Computed values

Task: estimate the DFT (r2SCAN) result for the V-Pd compound V3Pd7 in C2/m.
Answer: maximum spin moment within an atomic sphere 1.98 μB

Q: What does DFT (r2SCAN) give for the lanthanum nickel palladium arsenide LaNiPdAs2 in P4/nmm?
A: The lanthanum electric field gradient (V_zz) is -1.97 ×10²¹ V/m², the (V_xx − V_yy)/V_zz at the La site is 0.00, the abs(C_Q) for La is 9.79 MHz, the highest nuclear quadrupole resonance frequency of lanthanum is 2.10 MHz, the nickel electric field gradient (V_zz) is -0.57 ×10²¹ V/m² and the (V_xx − V_yy)/V_zz at the Ni site is 0.00.

Q: What does r²SCAN+rVV10 give for Pb2CdO2ICl in Cm?
A: The formation energy relative to the convex hull is 12 meV per atom, the atomisation energy per atom is 3.54 eV atom⁻¹, the crystal density is 7.24 g/cm³ and the E_form (SOC) is -1.178 eV atom⁻¹.

Task: estimate the DFT (r2SCAN) result for Sr3La3Zn2RuO12 in Cm.
Answer: formation energy relative to the convex hull 18 meV per atom, atomisation energy per atom 5.61 eV atom⁻¹ and crystal density 6.28 g/cm³

Q: What does DFT (r2SCAN) give for the Ti-Nb compound Ti5Nb2 in C2/c?
A: The atomic volume is 17.6 Å³ per atom.

Q: What does DFT (PBEsol) give for Be2Zn5S5Te2 in R3m?
A: The elastic modulus C33 is 151.2 GPa, the elastic modulus C44 is 25.28 GPa, the ν_H is 0.304, the polycrystalline longitudinal sound velocity is 4.985 km s⁻¹, the polycrystalline transverse sound velocity is 2.644 km s⁻¹ and the Debye characteristic temperature from elastic data is 323.4 K.

Q: What does HSE06+SOC give for hole-type charge carriers in calcium titanium oxide Ca2TiO4 in Fddd?
A: The Seebeck coefficient at 900 K and a carrier concentration of 1e+18 cm⁻³ is 824 μV/K, the Seebeck coefficient at 900 K and a carrier concentration of 1e+19 cm⁻³ is 625 μV/K, the Seebeck coefficient at 900 K and a carrier concentration of 1e+20 cm⁻³ is 427 μV/K and the Seebeck coefficient at 900 K and a carrier concentration of 1e+21 cm⁻³ is 229 μV/K.

Task: estimate the DFT (r2SCAN) result for the Sc-W-Al compound ScW2Al4 in I4/mmm.
Answer: net spin moment 0.00 μB/atom